Calculated properties

## LiSn(NH2)3 [P21/c, No. 14]
r²SCAN+rVV10 results
nearest neighbours (N–H): 1.02 Å
nearest neighbours (Li–N): 2.02 Å
nearest neighbours (Sn–N): 2.15 Å